Computed values

Li5 O9 P2 V1 (space group Ibam, no. 72)
functional: r²SCAN+U
c-axis electron effective mass: 1.1 mₑ

Na2NbBr6 (space group R-3)
functional: r²SCAN+rVV10
electron effective mass in the ab plane: 3.4 mₑ
c-axis electron effective mass: 2.4 mₑ

C20H14Cl2 (space group P21/c)
functional: r²SCAN+rVV10
effective mass of electrons along the crystallographic b axis: 2.3 mₑ
c-axis electron effective mass: 2.7 mₑ
effective electron mass along a*: 9.9 mₑ

Ge1 N2 O1 Si1 (space group P21, no. 4)
functional: DFT-r2SCAN
effective mass of electrons along the crystallographic b axis: 0.41 mₑ
electron effective mass at 16° from the c axis: 0.43 mₑ
electron eff. mass (16° off the (100) normal): 0.45 mₑ

FrUBr6 (space group R-3m)
functional: r²SCAN+U
electron effective mass in the ab plane: 3.5 mₑ
c-axis electron effective mass: 37 mₑ

Li3V(HPO4)(PO4)(OH) (space group C2/m)
functional: r²SCAN+U
effective mass of electrons along the crystallographic b axis: 17 mₑ

Cu2 Dy1 O2 Se2 Y1 (space group P4mm, no. 99)
functional: DFT-r2SCAN
electron effective mass in the ab plane: 0.25 mₑ
c-axis electron effective mass: 0.42 mₑ

C17H13ClN4O (space group P-1, no. 2)
functional: r²SCAN+rVV10
effective mass m_n* for electrons 7° away from [101]: 2.7 mₑ
effective mass m_n* for electrons 10° away from [110]: 21 mₑ
effective mass m_n* for electrons 12° away from [1−1−1]: 36 mₑ

Li2 Mg2 O12 S3 (space group Pbcn, no. 60)
functional: DFT-r2SCAN
c-axis electron effective mass: 0.55 mₑ
conduction-band effective mass along a: 0.60 mₑ
effective mass of electrons along the crystallographic b axis: 0.60 mₑ

O12 Ra4 Re1 Sc1 W1 (space group R3m, no. 160)
functional: DFT-r2SCAN
electron effective mass in the ab plane: 1.5 mₑ

O45 S8 Ta8 (space group R-3, no. 148)
functional: DFT-r2SCAN
electron effective mass in the ab plane: 11 mₑ
c-axis electron effective mass: 5.0 mₑ

C24H24B2O6 (space group P-1, no. 2)
functional: r²SCAN+rVV10
m_e* at 12° from b: 2.1 mₑ
electron eff. mass (12° off the (100) normal): 8.8 mₑ

Cr2SeSBr2 (space group Pmm2)
functional: r²SCAN+rVV10
effective mass of electrons along the crystallographic b axis: 0.20 mₑ
conduction-band effective mass along a: 7.9 mₑ
c-axis electron effective mass: 24 mₑ

C36H30Br2MnO2P2 (space group P1, no. 1)
functional: r²SCAN+rVV10
m_e* at 11° from b: 8.3 mₑ
electron effective mass in a direction tilted 13 degrees from the a axis: 13 mₑ

Al1 Ba5 Mo2 O11 (space group Pnma, no. 62)
functional: r²SCAN+U
c-axis electron effective mass: 16 mₑ

Cl2 In2 O5 Ra3 (space group I4/mmm, no. 139)
functional: DFT-r2SCAN
electron effective mass in the ab plane: 0.23 mₑ
c-axis electron effective mass: 0.55 mₑ

Sr2AgCuSe2F2 (space group P-4m2)
functional: DFT-r2SCAN
electron effective mass in the ab plane: 0.28 mₑ
c-axis electron effective mass: 0.41 mₑ

Na2 O7 Pa2 Pb1 (space group Imm2, no. 44)
functional: DFT-r2SCAN
c-axis electron effective mass: 5.6 mₑ
conduction-band effective mass along a: 5.7 mₑ

F5 N2 Nb1 (space group Imm2, no. 44)
functional: r²SCAN+rVV10
c-axis electron effective mass: 2.1 mₑ
effective mass of electrons along the crystallographic b axis: 15 mₑ
conduction-band effective mass along a: 21 mₑ

Ca3CoAl4O10 (space group Pca21)
functional: r²SCAN+U
c-axis electron effective mass: 0.71 mₑ
conduction-band effective mass along a: 0.72 mₑ
effective mass of electrons along the crystallographic b axis: 0.77 mₑ

La1 O3 Y1 (space group Ibca, no. 73)
functional: DFT-r2SCAN
c-axis electron effective mass: 0.63 mₑ
conduction-band effective mass along a: 0.64 mₑ
effective mass of electrons along the crystallographic b axis: 0.65 mₑ

Hg1 Ni2 O6 Te1 (space group R3, no. 146)
functional: r²SCAN+U
electron effective mass in the ab plane: 0.30 mₑ
c-axis electron effective mass: 0.29 mₑ

Gd1 O8 Pm1 V2 (space group I-4m2, no. 119)
functional: DFT-r2SCAN
electron effective mass in the ab plane: 1.3 mₑ
c-axis electron effective mass: 0.96 mₑ

Mn1 Rh1 Se4 V1 (space group P1, no. 1)
functional: DFT-r2SCAN
electron eff. mass (28° off the (100) normal): 0.49 mₑ
effective mass m_n* for electrons 4° away from [1−1−1]: 0.55 mₑ
effective mass m_n* for electrons 2° away from [1−11]: 1.9 mₑ